First-principles data

## tetragonal La₄Zn₃Ge in P4/mmm, no. 123
r2SCAN results
reflectance (450 nm): 56 %
reflectance (550 nm): 59 %
reflectance (633 nm): 58 %
reflectance (650 nm): 58 %

## LaCeSbO2 in I4mm
r2SCAN results
sizes of spin moments (with spin-orbit coupling, Ce): 0.60 μB

## rhombohedral Sn₄SSeTe₂ in R3m, no. 160
r2SCAN results
lowest optical phonon at the zone centre (negative if imaginary): 29.19 cm⁻¹

## orthorhombic HfTiCr₂Mn₂ in Imm2, no. 44, double counting: fixed, bands: pbesol, kelvin: 600
PBEsol+DMFT at 600 K with a fixed double counting results
magnetic ions' share of the states at the poorer edge of the gap by DMFT, taken as 0 if there is no gap or a wide band sets it: 0.00 %

## cubic Cs₂TlSbCl₆ in Fm-3m, no. 225
HSE06 results
computed band gap: 1.85 eV

## tetragonal SrYIn in P4/nmm, no. 129
r2SCAN results
plasma frequency: 1.72 eV
rms Fermi velocity: 3.05 ×10⁵ m/s
resistivity times mean free path: 54.6 ×10⁻¹⁶ Ω m²
lowest plasma frequency: 1.66 eV
highest plasma frequency: 1.76 eV
resistivity times mean free path along best axis: 48.1 ×10⁻¹⁶ Ω m²

## La8GaSb5 in I-4
r2SCAN+rVV10 results
shear modulus: 27.6 GPa
Young's modulus: 71.0 GPa
Poisson ratio: 0.29
density: 6.62 g/cm³
hydrostatic bulk modulus: 56.1 GPa
universal anisotropy index: 0.25

## rhombohedral Lu₂SbSe in R-3m, no. 166
r2SCAN+rVV10 results
shear modulus: 49 GPa
Young's modulus: 121 GPa

## Sn24Ge7O37(SO3) in P1
r2SCANh results
volume: 16.8 Å³/atom

## MgB2GeO6 in R-3
HSE06 results
lattice constant a: 4.568 Å
lattice constant c: 14.45 Å

## hexagonal Y₂Ni₁₇ in P6₃/mmc, no. 194
r2SCAN results
volume: 12.2 Å³/atom

## orthorhombic TaTiSi₂ in Amm2, no. 38
PBEsol results
volume: 14.7 Å³/atom

## trigonal CaLa₂Te₃ in P-3m1, no. 164
r2SCAN+rVV10 results
states at the Fermi level per eV per atom of its element (Ca 3d): 0.22
states at the Fermi level per eV per atom of its element (La 5d): 0.92
states at the Fermi level per eV per atom of its element (La 4f): 0.21
states at the Fermi level per eV per atom of its element (Te 5s): 0.002
states at the Fermi level per eV per atom of its element (Te 5p): 0.046

## tetragonal ordered K₁.₅Na₁.₅Bi in P-4m2, no. 115
r2SCAN+rVV10 results
density: 3.93 g/cm³
energy above competing phases: 15 meV/atom
cohesive energy: 1.93 eV/atom

## Li2AcPuF8 in I-4
r2SCAN results
volume: 14.0 Å³/atom

## AgBS2 in P21
PET-OMat-S (machine-learned potential) results
formation energy: -0.22 eV/atom

## monoclinic ScHf₂ZrN₄ in P2/m, no. 10, neutral scandium-site vacancy, 32-atom cell, μ_i = μ_i(pure element)
r2SCAN results
formation energy: 3.10 eV

## Pm-3m NdZn(110) on P-62m SrAs(10-10)
r2SCAN+rVV10 results
remark: this method failed a lab check: work of separation
work of separation: 1.45 J/m²

## TiWInC in P63mc
HSE06 results
remark: without LO-TO splitting
highest zone-center phonon: 697 cm-1

## amorphous Zr84Ti16 oxide
r2SCAN with HSE06's shift results
remark: a learned potential made the glass
computed Tauc gap: 4.327 eV
refractive index at 633 nm: 2.227

## Ag2InGaTe4 in I-4, Ga vacancy
r2SCAN+rVV10 with HSE06 band edges results
remark: further charges may be stable
transition level above valence band (0/-1): 0.07 eV
transition level below conduction band (0/-1): 1.06 eV
transition level above valence band (-1/-3): 0.70 eV
transition level below conduction band (-1/-3): 0.43 eV

## monoclinic Cr₂Co₃Ir₃ in Pm, no. 6
r2SCAN results
computed band gap with spin-orbit coupling: 0.00 eV

## hexagonal CoNb₃Te₈ in P-6m2, no. 187
r2SCAN+rVV10 results
magnetisation: 0.032 T
spin polarisation at Fermi level: -9 %

## cubic Mg₂RuH₆ in Fm-3m, no. 225
HSE06 results
computed band gap: 4.56 eV